LaY2Al2 [P4/mbm] by r2SCAN → PDOS(EF) of lanthanum 5d orbitals per eV per atom of La 1.16, PDOS(EF) of lanthanum 4f orbitals per eV per atom of La 0.10, PDOS(EF) of yttrium 4d orbitals per eV per atom of Y 1.01, PDOS(EF) of aluminum 3p orbitals per eV per atom of Al 0.34
Zr6ZnBi2 [P-62m] by r2SCAN → incompressibility 108 GPa
Na2Be2SbAs [P-6m2], 1 + 1 superlattice by LDA (remark: doubtful) → mean clamped-ion dielectric constant 9.675, long-wavelength index of refraction (isotropic average) 3.111
tau-V2Co21B6 by r2SCAN → pressure shift rate of the highest-frequency vibrational mode 4.2 cm-1/GPa, −∂ln ν/∂ln V for the topmost phonon mode 1.66, bulk modulus (K) 234 GPa
ScCu4Zn2Al [R-3m] by r2SCAN → n(Sc 3d) per atom summed over filled states 2.2, occupied Sc 3d band center relative to the Fermi level -2.30 eV, n(Cu 3d) per atom summed over filled states 9.7, occupied Cu 3d band center relative to the Fermi level -3.65 eV, n(Zn 3d) per atom summed over filled states 10, occupied Zn 3d band center relative to the Fermi level -7.63 eV
Ba3CdRu2O9 [P6_3/mmc] by r2SCAN → energy above the convex hull 0.0 meV/atom, E_coh per atom 5.10 eV atom⁻¹, mass per unit volume 6.62 g/cm³
Rh3Al [Pmmn] by r2SCAN → electronic density of states near the Fermi level (within about 0.2 eV) 0.804 states/eV per atom
Zr2N2Se [P6_3/mmc] by r2SCAN → average Bader volume of Zr 11.5 Å^3, average Bader volume of N 13.7 Å^3, average Bader volume of Se 26.2 Å^3
Ca2ZrVO6 [P21/c] by r²SCAN+U → average on-site plus induced spin moment μs per V 1 μB
MgCuIn2 [P4mm] by r2SCAN → resistivity × MFP, worst axis 9.03 ×10⁻¹⁶ Ω m²
MgTa2N3 [P6_3/mcm], N_i defect by a hydrogen-like model (on r²SCAN's band mass) (remark: a hydrogen-like estimate) → EA − EV 0.00 eV, trap depth of the deepest defect level, relative to the nearest band edge 0.00 eV
Ti5W [P6/mmm] by MS0 → V/N 17 A^3/atom
orthorhombic YScO3(110)/tetragonal CdAs2(110) junction by r²SCAN+rVV10 with HSE06 band edges → valence band offset (YScO3 relative to CdAs2) -2.56 eV, conduction band offset (YScO3 relative to CdAs2) 2.83 eV
CsPaSe2 [P2_1/m] by r²SCAN+rVV10 → n(Cs 5p) per atom summed over filled states 5.9, occupied Cs 5p band center relative to the Fermi level -10.81 eV, n(Pa 6d) per atom summed over filled states 2.5, n(Pa 5f) per atom summed over filled states 1.8, occupied Pa 5f band center relative to the Fermi level -1.19 eV, n(Se 4p) per atom summed over filled states 4.6
CoPt3 [P4/mmm] by PBEsol → elastic stiffness coefficient c12 147.6 GPa, elastic stiffness coefficient c13 209.3 GPa, elastic stiffness coefficient c33 360.1 GPa, elastic stiffness coefficient c44 113.8 GPa, largest local magnetic moment (spin contribution) 1.945 μB, μ_orb of the most magnetic element 0.066 μB [measured: CoPt3 (L1_2 ordered, Pm-3m): ordered moment 1.64 μB (for Co, bulk, chemically ordered, polarized neutron scattering)]
Zr5ZnSn3 [Cmcm] by r2SCAN → mean formation energy of a set of vacancies 1.15 eV